DFT results

r2SCAN + spin-orbit coupling predicts that monoclinic AgBrF2Hg (No. 11) has a spin splitting of the valence band of 0.00 meV, a valence-band spin-splitting constant of 0.00 eV Å, a CB spin splitting of 0.00 meV and a coefficient α of the linear-in-k spin splitting in the conduction band of 0.00 eV Å.

r2SCAN + spin-orbit coupling gives orthorhombic MgO4ZnZr (No. 74) a spin splitting of the valence band of 0.00 meV, a valence-band spin-splitting constant of 0.00 eV Å, a CB spin splitting of 0.00 meV and a coefficient α of the linear-in-k spin splitting in the conduction band of 0.00 eV Å.

r2SCAN + spin-orbit coupling predicts that Sr3TaAs3O (Pnma) has a spin splitting of the valence band of 0.00 meV, a valence-band spin-splitting constant of 0.00 eV Å, a CB spin splitting of 0.00 meV and a coefficient α of the linear-in-k spin splitting in the conduction band of 0.00 eV Å.

r2SCAN + spin-orbit coupling gives tetragonal F8Pb3Ra (No. 139) a spin splitting of the valence band of 0.00 meV, a valence-band spin-splitting constant of 0.00 eV Å, a CB spin splitting of 0.00 meV and a coefficient α of the linear-in-k spin splitting in the conduction band of 0.00 eV Å.

r2SCAN + spin-orbit coupling predicts that huangite (Al6CaH12O28S4) has a spin splitting of the valence band of 0.00 meV, a valence-band spin-splitting constant of 0.00 eV Å, a CB spin splitting of 0.00 meV and a coefficient α of the linear-in-k spin splitting in the conduction band of 0.00 eV Å.

r2SCAN + spin-orbit coupling gives Fr2K4Zn2O5 (C2/m) a spin splitting of the valence band of 0.00 meV, a valence-band spin-splitting constant of 0.00 eV Å, a CB spin splitting of 0.00 meV and a coefficient α of the linear-in-k spin splitting in the conduction band of 0.00 eV Å.

r2SCAN + spin-orbit coupling predicts that orthorhombic ordered KMg0.5Zn0.5P (No. 72) has a spin splitting of the valence band of 0.00 meV, a valence-band spin-splitting constant of 0.00 eV Å, a CB spin splitting of 0.00 meV and a coefficient α of the linear-in-k spin splitting in the conduction band of 0.00 eV Å.

r2SCAN + spin-orbit coupling predicts that monoclinic In3S6Sb (No. 11) has a spin splitting of the valence band of 0.00 meV, a valence-band spin-splitting constant of 0.00 eV Å, a CB spin splitting of 0.00 meV and a coefficient α of the linear-in-k spin splitting in the conduction band of 0.00 eV Å.

r2SCAN + spin-orbit coupling predicts that monoclinic Br4Cl2K2Pd (No. 12) has a spin splitting of the valence band of 0.00 meV, a valence-band spin-splitting constant of 0.00 eV Å, a CB spin splitting of 0.00 meV and a coefficient α of the linear-in-k spin splitting in the conduction band of 0.00 eV Å.

r2SCAN + spin-orbit coupling predicts that ZnSO4 (Pmn21) has a spin splitting of the valence band of 0.00 meV and a CB spin splitting of 0.00 meV.

r2SCAN + spin-orbit coupling gives monoclinic C6H14N8O2 (No. 15) a spin splitting of the valence band of 0.00 meV, a valence-band spin-splitting constant of 0.00 eV Å, a CB spin splitting of 0.00 meV and a coefficient α of the linear-in-k spin splitting in the conduction band of 0.00 eV Å.

r2SCAN + spin-orbit coupling predicts that triclinic C22H32N2O5 (No. 1) has a spin splitting of the valence band of 0.00 meV and a CB spin splitting of 0.00 meV.

r2SCAN + spin-orbit coupling gives BiSbF8 (P21/m) a spin splitting of the valence band of 0.00 meV, a valence-band spin-splitting constant of 0.00 eV Å, a CB spin splitting of 0.00 meV and a coefficient α of the linear-in-k spin splitting in the conduction band of 0.00 eV Å.

r2SCAN + spin-orbit coupling predicts that triclinic C6H4O2N2 (No. 2) has a spin splitting of the valence band of 0.00 meV, a valence-band spin-splitting constant of 0.00 eV Å, a CB spin splitting of 0.00 meV and a coefficient α of the linear-in-k spin splitting in the conduction band of 0.00 eV Å.

r2SCAN + spin-orbit coupling predicts that triclinic BrKS6 (No. 2) has a spin splitting of the valence band of 0.00 meV, a valence-band spin-splitting constant of 0.00 eV Å, a CB spin splitting of 0.00 meV and a coefficient α of the linear-in-k spin splitting in the conduction band of 0.00 eV Å.

r2SCAN + spin-orbit coupling gives CaZnF4 (Cmc21) a spin splitting of the valence band of 3 meV and a CB spin splitting of 0.00 meV.

r2SCAN + spin-orbit coupling gives monoclinic C9H13NO6 (No. 4) a spin splitting of the valence band of 0.00 meV and a CB spin splitting of 0.00 meV.

r2SCAN + spin-orbit coupling predicts that trigonal CaCl6KSb (No. 149) has a spin splitting of the valence band of 7 meV and a CB spin splitting of 220 meV.

r2SCAN + spin-orbit coupling predicts that C6H6FN (Pca21) has a spin splitting of the valence band of 0.00 meV and a CB spin splitting of 0.00 meV.

r2SCAN + spin-orbit coupling gives orthorhombic NbO6RbU (No. 74) a spin splitting of the valence band of 0.00 meV, a valence-band spin-splitting constant of 0.00 eV Å, a CB spin splitting of 0.00 meV and a coefficient α of the linear-in-k spin splitting in the conduction band of 0.00 eV Å.

r2SCAN + spin-orbit coupling predicts that rhombohedral AcITl (No. 166) has a spin splitting of the valence band of 0.00 meV, a valence-band spin-splitting constant of 0.00 eV Å, a CB spin splitting of 0.00 meV and a coefficient α of the linear-in-k spin splitting in the conduction band of 0.00 eV Å.

r2SCAN + spin-orbit coupling predicts that orthorhombic TeO3 (tellurium trioxide) (No. 62) has a spin splitting of the valence band of 0.00 meV, a valence-band spin-splitting constant of 0.00 eV Å, a CB spin splitting of 0.00 meV and a coefficient α of the linear-in-k spin splitting in the conduction band of 0.00 eV Å.

r2SCAN + spin-orbit coupling gives monoclinic ZrF4 (zirconium fluoride) (No. 14) a spin splitting of the valence band of 0.00 meV, a valence-band spin-splitting constant of 0.00 eV Å, a CB spin splitting of 0.00 meV and a coefficient α of the linear-in-k spin splitting in the conduction band of 0.00 eV Å.

r2SCAN + spin-orbit coupling gives orthorhombic Cs2NpO5Rb (No. 71) a spin splitting of the valence band of 0.00 meV, a valence-band spin-splitting constant of 0.00 eV Å, a CB spin splitting of 0.00 meV and a coefficient α of the linear-in-k spin splitting in the conduction band of 0.00 eV Å.